First-principles data

Crystal	Symmetry	Theory	Result
CaCu5	F-43m	r2SCAN	cell volume V (Z = 4) 342.6 Å³
GaAlAsP	Pmm2	PET-OMat-S+D3(BJ) (machine-learned potential)	cell volume V 85.91 Å³; number of atoms in the cell 4
Tb₃Co₂Si₃	Cmcm	PBE	cell volume V 587.5 Å³; number of atoms in the cell 32; volume per atom 18.36 Å³
CoNi₄Rh₂Ir	P2/m	r2SCAN	cell volume V (Z = 1) 96.88 Å³; volume per atom 12.11 Å³
Ni₇Co	R3̄m	SevenNet-0 (machine-learned potential)	cell volume V (hexagonal axes) 262.6 Å³; number of atoms in the cell 24
YbBrF	P4/nmm	r2SCAN	cell volume V (6 atoms) 122.8 Å³
CsCl-type CoAl	-	PBEsol	cell volume V 22.49 Å³; number of formula units Z 1; volume per atom 11.25 Å³
NiSe₂	P3̄m1	rVV10	cell volume V (3 atoms) 57.00 Å³
Li2PtIn	F-43m	BEEF-vdW	cell volume V 264.1 Å³; number of atoms in the cell 16
V₃Mn₃Sn₂	Pm	PBEsol	cell volume V (Z = 1) 112.1 Å³
Tl₂TeAt₄	I4/mmm	r2SCAN+rVV10	cell volume V (14 atoms) 606.8 Å³
InAs₂Al₂P₅	C222₁	PBEsol	cell volume V (Z = 4) 821.6 Å³